Formula & Space group & Theory & Remark & Result \\
\hline
GeSnO4 & Cmmm & DFT (r2SCAN) & - & unit-cell volume 128.6 Å³; number of formula units Z 2; volume per atom 10.72 Å³ \\
Fe2Ni & Cmcm & DFT (r2SCAN) & - & unit cell volume 138.8 Å³; number of atoms in the cell 12 \\
F1 O1 Y1 & Pnma & DFT (LDA) & doubtful: it relaxed to a cell whose proportions differ from the given one's by over 8% & unit cell volume (Z = 4) 147.2 Å³; volume per atom 12.26 Å³ \\
Ga2 In2 S1 Se3 & Pm & PET-MAD-S 1.6+D3(BJ) (machine-learned potential) & - & conventional cell volume 208.0 Å³; number of formula units Z 1; volume per atom 26.00 Å³ \\
Hg2 Se1 Te1 & P4̄m2 & MACE-MPA-0+D3(BJ) (machine-learned potential) & - & volume of the conventional unit cell 130.1 Å³; number of atoms in the cell 4 \\
SnGe2SiO8 & Pmmn & rigid-ion Morse (force field) & - & conventional cell volume 234.3 Å³; number of atoms in the cell 24; volume per atom 9.764 Å³ \\
Bi3 I1 O4 & P4/mmm & DFT (LDA) & - & cell volume V (Z = 1) 149.2 Å³; volume per atom 18.65 Å³ \\
Se3 Sn2 Te1 & P6̄m2 & DFT (LDA) & - & cell volume V (12 atoms) 306.0 Å³; volume per atom 25.50 Å³ \\